{"compound": "C₄F₆", "space_group": "R-3m, rhombohedral", "method": "r²SCAN+D3(BJ)", "remark": "doubtful: two programs disagree under rVV10", "unit cell volume (hexagonal axes) [Å³]": 408.8, "number of formula units Z": 3}
{"compound": "BiReO₄", "space_group": "Cmcm, orthorhombic", "method": "DFT-LDA", "remark": "doubtful", "unit cell volume [Å³]": 313.4, "number of atoms in the cell": 24, "volume per atom [Å³]": 13.06}
{"compound": "Ga₃RuBa", "space_group": "Pm-3m, cubic", "method": "r2SCAN meta-GGA", "unit cell volume (Z = 1) [Å³]": 112.9}
{"compound": "La8Ge5Te", "space_group": "I-4", "method": "r2SCAN meta-GGA", "unit cell volume (Z = 2) [Å³]": 838.0}
{"compound": "Au₆PdCo₂", "space_group": "C2/m, monoclinic", "method": "DFT (PBEsol)", "unit cell volume (Z = 2) [Å³]": 277.9}
{"compound": "Bi5SbSeTe8", "space_group": "Cm", "method": "PET-OMat-S+D3(BJ) (machine-learned potential)", "unit cell volume (Z = 2) [Å³]": 984.9}
{"compound": "InCdRbI₅Br", "space_group": "P1, triclinic", "method": "r2SCAN meta-GGA", "unit cell volume [Å³]": 396.8, "number of formula units Z": 1}
{"compound": "ordered PtSe₀.₂₅S₀.₇₅", "space_group": "I-42m, tetragonal", "method": "PET-OMAD-S (machine-learned potential)", "unit cell volume (16 atoms) [Å³]": 304.5}
{"compound": "In₂ZnCu", "space_group": "Amm2, orthorhombic", "method": "r2SCAN meta-GGA", "unit cell volume [Å³]": 150.9, "number of formula units Z": 2, "volume per atom [Å³]": 18.86}
{"compound": "NiRhSrBaO₆", "space_group": "F-43m, cubic", "method": "AM05", "remark": "doubtful: the run may have ended in a false, metastable or unconverged electronic or spin state", "unit cell volume [Å³]": 475.4, "number of atoms in the cell": 40}
{"compound": "Mo₂WTa", "space_group": "Cmm2, orthorhombic", "method": "DFT (PBEsol)", "unit cell volume (Z = 2) [Å³]": 127.3}
{"compound": "WTiS₄", "space_group": "P1, triclinic", "method": "r²SCAN+rVV10", "unit cell volume [Å³]": 340.9, "number of formula units Z": 3}